Simulation summary

Ba-Mg compound BaMg2 [P63/mmc], neutral magnesium monovacancy, site 6h at 0.84 0.68 0.25, Mg-rich by r²SCAN → formation energy before relaxation 0.91 eV
Ba-Pt-Ga compound BaPt2Ga2 [P21/c], neutral platinum monovacancy, site 4e at 0.37 0.6 0.89, Pt-rich by r²SCAN → formation energy before relaxation 2.49 eV, change in net magnetic moment 0.0 Bohr magnetons
calcium tin oxide (Ca6SnO8) [Fm-3m], neutral tin monovacancy, Sn-rich by r²SCAN → formation energy before relaxation 11.77 eV, change in net magnetic moment 4 Bohr magnetons
scandium iron silicide (Sc3Fe2Si3) [Cmcm], neutral silicon monovacancy, site 8f at 0 0.11 0.04, Si-rich by r²SCAN → formation energy before relaxation 3.52 eV, change in net magnetic moment 0.5 Bohr magnetons
epsilon-silver vanadium oxide, neutral silver monovacancy, Ag-rich by r²SCAN → formation energy before relaxation 1.83 eV, change in net magnetic moment 1 Bohr magnetons
CdInPS [R3m], neutral indium monovacancy, In-rich by r²SCAN+rVV10 → formation energy before relaxation 5.04 eV, change in net magnetic moment 1 Bohr magnetons
yttrium molybdenum oxide (Y6MoO12) [R-3], neutral molybdenum monovacancy, Mo-rich by r²SCAN → formation energy before relaxation 18.30 eV, change in net magnetic moment 0.0 Bohr magnetons
SiO2 [P6222], neutral O vacancy, O-rich by r²SCAN → formation energy before relaxation 6.81 eV, change in net magnetic moment 0.0 Bohr magnetons